ZrIrCu2 (I4/mmm) was studied in DFT-r2SCAN, where its real part of the dielectric constant at a wavelength of 633 nm equals 21 and its imaginary part of the dielectric constant at a wavelength of 633 nm equals 19. Within DFT-HSE06, Rb$_{5}$Nb$_{2}$S$_{4}$Cl$_{9}$ (Immm) is found to have a theoretical smallest valence-to-conduction band separation at the same k-point of 2.62 eV and a theoretical band gap in the presence of spin-orbit coupling of 2.61 eV.